{"formula": "L12 CrPt3", "sg": "Pm-3m", "case": "+1.5% (001) biaxial strain, out-of-plane dimension fixed", "xc": "HSE06", "lowest optical phonon at the zone centre (negative if imaginary) [cm⁻¹]": 114.2}
{"formula": "rhombohedral cadmium zinc sulfide CdZn6S7", "sg": "R3m", "xc": "PET-OMat-S (machine-learned potential)", "lowest optical phonon at the zone centre (negative if imaginary) [cm⁻¹]": 32.62}